Simulation summary

Q: What does PET-OMat-S (machine-learned potential) give for Mg2CdZnO4 (space group No. 156)?
A: The volume of the unit cell is 107.2 Å³, the number of formula units Z is 1 and the volume per atom is 13.39 Å³.

Task: estimate the GGA-PBEsol result for Sc8Te (space group No. 189).
Answer: unit cell volume 210.7 Å³ and number of atoms in the cell 9

Task: estimate the GGA-PBEsol result for Hf3SnO8 (space group No. 38).
Answer: cell volume (Z = 2) 263.8 Å³ and volume per atom 10.99 Å³

Q: What does PET-MAD-S 1.6 (machine-learned potential) give for ZrV2Mo3 (space group Cmmm)?
A: The conventional cell volume is 190.7 Å³ and the number of formula units Z is 2.